First-principles data

Bi3In4S10 (P-1, triclinic) by r²SCAN -> bulk modulus divided by modulus of rigidity 2.00, longitudinal sound velocity v_L 3.65 km/s, speed of sound (transverse waves) 2.00 km/s, average speed of sound 2.23 km/s, Debye temperature θ_D 232 K, minimum lattice contribution to the thermal conductivity 0.52 W/m-K
Pt6B (C2/c) by r²SCAN -> average volume per atom 14.4 Å^3/atom
CaFe3O5 (Cmcm) by r2SCAN+U and HSE06 -> ε_∞ 5.37, ionic dielectric constant 16.8, refractive index n 2.32, optical birefringence 0.043, normal-incidence reflectivity from ε_∞ 0.158, electronic part of the polarisability (α_el) 13.7 Å³ per formula unit
BaMnSb2O8 (C2/m), spins up-up-down by HSE06 -> maximum local spin moment 2.932 μ_B, energy difference ΔE with respect to the FM-initialised solution -2.102 meV per Mn atom
Ba2PbAmO6 (P-1) by r²SCAN -> magnitude of the spin contribution to the americium magnetic moment in the presence of SOC 4.34 μ_B, net spin magnetisation including spin-orbit coupling 4.83 μB per formula unit
CuSbTe2 (Pnma, orthorhombic) by PET-OMAD-S (machine-learned potential) -> lowest ω_opt(Γ) (< 0 if imaginary) 16.63 1/cm, lattice thermal conductivity (κ_xx + κ_yy + κ_zz)/3 at 300 K 1.022 W/m-K, mean phonon thermal conductivity κ_ph at 300 K, excluding phonon-isotope scattering 1.027 W/m-K [lab value: CuSbTe2 (phase not stated): thermal conductivity = 1.34 W/(m K)]
(1 1 4)-oriented Sc6Ag5 surface (Immm, orthorhombic) by r²SCAN (remark: perhaps lowered by a distortion) -> surface energy σ 1.28 J/m2
Ta3Rh2Pt3 (Immm) by r²SCAN -> density of states at the Fermi level 0.60 per eV per atom
Ru2W2CN (I-4m2, tetragonal) by LDA (remark: doubtful: it includes the strain energy of another functional's geometry) -> E_f 0.10 eV atom⁻¹
Sc2CuSi2 (P4/mbm) by r²SCAN -> shear modulus G 75 GPa, E 184 GPa
LaYCu2O2Te2 (P4mm, tetragonal) by r²SCAN (remark: signs depend on the cell's orientation) -> ionic contribution to the clamped EO tensor element r13 1.14 pm/V, ionic contribution to the clamped EO tensor element r33 -0.33 pm/V, ionic contribution to the clamped EO tensor element r51 -0.71 pm/V
ScGe on AlAs(001) by r²SCAN -> interfacial energy per unit area (γ_int) -0.14 J/m2
yttrium oxyfluoride (0001) covered by Ru5Si3(010) by r2SCAN+rVV10 with HSE06 band edges (remark: this method failed a lab check: a barrier's change between two metals on one substrate) -> n-type Schottky barrier height 3.06 eV, p-type Schottky barrier height 3.60 eV
amorphous Si62Ca38 oxynitride with 43% N by r2SCAN with HSE06's shift (remark: a learned potential made the glass) -> calculated Tauc gap energy E_T 5.094 eV, optical constant n at 633 nm 1.817
CaGd2O4 (Pnma, orthorhombic) by r2SCAN and HSE06 -> ε_s 25.7
a-As40Sb18Se29S13 (at.%) by r2SCAN with HSE06's shift (remark: a learned potential made the glass; this method failed a lab check: Tauc gap, between like materials) -> calculated Tauc gap energy E_T 1.14 eV
MnSO4 (Pmn21) by r2SCAN+U -> average spin moment per Mn atom including induced moments 5 μ_B
Ba6Ni3O10 (Immm) by r²SCAN -> ρ 6.32 g/cm^3, E_compound − E_competing phases 15 meV per atom, energy of cohesion 5.11 eV atom⁻¹, total DOS at the Fermi energy 0.24 per eV per atom
CuGePS (R3m, rhombohedral), Sb atom occupying a Ge lattice site (SbGe), at the chemical potential limit most favorable to the defect by r2SCAN with HSE06 band edges -> formation energy with the Fermi level at midgap 1.34 eV
VOF3 (Pc, monoclinic), at 300 kelvin by r2SCAN+rVV10 -> median velocity of phonons carrying heat along the best-conducting direction 1.7 km/s, median lifetime of the phonons responsible for heat conduction along the easiest heat-flow direction 1.3 ps
Li(H2SeO3)(HSeO3) (Pc, monoclinic) by r²SCAN -> position of the strongest infrared absorption band 2581 1/cm, absolute infrared intensity of the most intense band 5463 km/mol, total infrared intensity 15385 km/mol, ω_LO,max 3276 1/cm
CdV2(P2O7)2 (P-1, triclinic) by r2SCAN+U and HSE06 -> ω_LO,max 1311 1/cm
La4SbTe3 (I4/mmm, tetragonal) by r2SCAN+rVV10 -> 400–700 nm absorption cross section per volume of a sphere in water in the small-particle limit 13 μm²/μm³, 700–1350 nm absorption cross section per volume of a sphere in water in the small-particle limit 22 μm²/μm³
Ca4MgAl10C10 (C2/m) by r²SCAN -> shear modulus G 113 GPa, E 265 GPa